{"formula": "CaRhPdGe₂", "sg": "I4̄m2", "xc": "r2SCAN", "plasma frequency [eV]": 4.26, "rms Fermi velocity [×10⁵ m/s]": 4.92, "resistivity times mean free path [×10⁻¹⁶ Ω m²]": 14.1, "lowest plasma frequency [eV]": 4.20, "highest plasma frequency [eV]": 4.36, "resistivity times mean free path along best axis [×10⁻¹⁶ Ω m²]": 13.4}
{"formula": "ordered In₀.₅Al₀.₅P", "sg": "P3m1", "case": "P = 4 GPa", "xc": "r2SCAN", "theoretical smallest direct gap [eV]": 2.241, "measured": "In0.5Al0.5P (alloy, F-43m): smallest direct gap = 2.61 eV (film, 6e+17 carriers per cm³, p-type cladding layer in laser structure, photoreflectance)"}
{"formula": "K2SrCdSb2", "sg": "Pmc21", "xc": "r2SCAN + SOC", "remark": "The undoped crystal's own electrons and holes change the coefficient by 10 μV/K or more up to 10¹⁸ per cm³ at 600 K and up to 10¹⁹ at 900 K, and the second set's often at heavier doping and lower temperature too. Those values hang on the gap, and on giving electrons and holes the same relaxation time. r2SCAN usually makes a gap too narrow. HSE06 gives these bands a gap of 0.73 eV", "undoped conductivity over relaxation time (c, 300 K) [×10¹⁸ per Ω m s]": 1.4e-05, "undoped conductivity over relaxation time (c, 600 K) [×10¹⁸ per Ω m s]": 0.010, "undoped conductivity over relaxation time (c, 900 K) [×10¹⁸ per Ω m s]": 0.11}
{"formula": "ScSbS3", "sg": "P21/m", "xc": "r2SCAN + SOC", "remark": "The undoped crystal's own electrons and holes change the coefficient by 10 μV/K or more up to 10¹⁸ per cm³ at 900 K, and the second set's often at heavier doping and lower temperature too. Those values hang on the gap, and on giving electrons and holes the same relaxation time. r2SCAN usually makes a gap too narrow. HSE06 gives these bands a gap of 1.31 eV", "undoped conductivity over relaxation time (600 K) [×10¹⁸ per Ω m s]": 0.00085, "undoped conductivity over relaxation time (900 K) [×10¹⁸ per Ω m s]": 0.026}